Calculated properties

r2SCAN predicts that ScAgGa [Imm2] has a single-crystal elastic constant C11 of 185 GPa, a single-crystal elastic constant C12 of 51.8 GPa, a single-crystal elastic constant C13 of 72.9 GPa, a single-crystal elastic constant C22 of 131 GPa, a single-crystal elastic constant C23 of 55.9 GPa and a single-crystal elastic constant C33 of 182 GPa. r²SCAN+rVV10 gives an YB$_4$(100) (P4/mbm)/CuAl$_2$(110) (I4/mcm) stack a work of interfacial separation of 2.50 J m-2, a shortest nearest-neighbour distance across the interface of 2.12 Å and a contact potential difference V$_{CPD}$ of -0.69 eV. PBEsol gives HfZrB4 [P6/mmm] a calculated energy band gap of 0.00 eV. r2SCAN predicts that Ti$_3$C$_2$V [P6$_3$/mmc, no. 194] has a formation energy per atom of -0.62 eV per atom.